Calculated properties

With r2SCAN+rVV10, we obtain for amorphous Ge0.25Te0.46Se0.29 (remark: a learned potential made the glass) a mass density ρ_m of 4.886 g/cm³, a Young's modulus E of 17.442 GPa, an average coordination number of 2.557, an average bond distance of 2.556 Å and a per-atom formation energy of -0.040 eV/atom.
Calculations on beta-GaAlO3 with r²SCAN yield a temperature coefficient of the conduction band edge at 300 K (fixed lattice) of -0.26 meV/K, a fixed-lattice zero-point renormalisation of the conduction band edge of -201 meV and a CBM renormalization at 300 K without thermal expansion of -239 meV.
Calculations on La4SbAsSe2 in #10 with r2SCAN+rVV10 yield a plasma energy ħω_p of 3.63 eV, a r.m.s. Fermi speed of 6.19 ×10⁵ m/s, a bulk resistivity × electron mean free path of 24.1 ×10⁻¹⁶ Ω m², a plasma frequency along the direction where it is lowest of 3.43 eV, a maximum plasma frequency of 3.85 eV and a ρλ product along the best axis of 21.8 ×10⁻¹⁶ Ω m².
With r²SCAN, we obtain for a (1 0 2) slab of TiRu4BeSi2 in #141 an E_vac − E_F of 4.66 eV.
Calculations on MgZn2Cl6 in #72 with r2SCAN+rVV10 yield an E above hull of 57 meV atom⁻¹, a cohesive energy of 3.09 eV/atom and a mass per unit volume of 2.56 g/cm³.
With r2SCAN + spin-orbit coupling, we obtain for Mg2V3O8 in #186 a m_L(V) with spins along the c direction of -0.011 Bohr magnetons and an orbital moment per V atom (M ∥ a) of -0.022 Bohr magnetons.
With PBEsol, we obtain for BiSbS2O6F2 in #6 a mean clamped-ion dielectric constant of 3.566 and a long-wavelength index of refraction (isotropic average) of 1.889.
Calculations on EuNiF5 in #15 with r2SCAN+U yield an elastic constant C44 of 35.2 GPa, an elastic constant C55 of 62.7 GPa, an elastic constant C66 of 18.8 GPa, an elastic constant C15 of 58.7 GPa, an elastic constant C25 of -28.2 GPa and an elastic constant C35 of -23.9 GPa.
Calculations on a sheet of Li2PdBr6 in P-31m (1 layer) with r2SCAN+D3(BJ) yield a cleaving energy of 0.19 J m-2.
With r²SCAN, we obtain for Ti4GeB4N in #160 a mass per unit volume of 5.22 g/cm³, a formation energy with respect to competing phases of 32 meV atom⁻¹, a cohesive energy of 6.38 eV/atom and a DOS at the Fermi level of 0.28 per eV per atom.
Calculations on a (1 0 1) slab of La3Ta2N5Se2 in #139 (terminated by half a layer of La, with N beneath) with r²SCAN yield a tensile surface stress τ averaged over in-plane directions of 0.9 N/m.
With r2SCAN+rVV10, we obtain for C13H15O4P in P21 a minimum hydrogen–oxygen bond distance d_min of 0.99 Å, a minimum carbon–hydrogen bond distance d_min of 1.08 Å, a shortest C–C distance of 1.37 Å, a minimum carbon–oxygen bond distance d_min of 1.37 Å and a minimum phosphorus–oxygen bond distance d_min of 1.49 Å.
With r²SCAN, we obtain for V3W in Immm an elastic constant C44 of 80.9 GPa, an elastic constant C55 of 37.3 GPa and an elastic constant C66 of 30.6 GPa.
With r2SCAN+rVV10, we obtain for GdBiSe3 in #160 a hole effective mass in the ab plane of 1.1 m₀ and a hole effective mass along the c axis of 0.65 m₀.
Calculations on CdTlPSe in #160 with GAM yield a volume per atom of 30.2 Å³ per atom.
Calculations on strontium zirconium selenide (SrZrSe3) in #62 with r2SCAN + spin-orbit coupling (remark: The undoped crystal's own electrons and holes change the coefficient by 10 μV/K or more up to 10¹⁸ per cm³ at 600 K and up to 10¹⁹ at 900 K, and the second set's often at heavier doping and lower temperature too. Those values hang on the gap, and on giving electrons and holes the same relaxation time. r2SCAN usually makes a gap too narrow. HSE06 gives these bands a gap of 0.69 eV) yield an undoped Seebeck coefficient at 300 K in the density-of-states scattering model of 280 μV/K, an undoped Seebeck coefficient at 600 K in the density-of-states scattering model of 124 μV/K and an undoped Seebeck coefficient at 900 K in the density-of-states scattering model of 64 μV/K.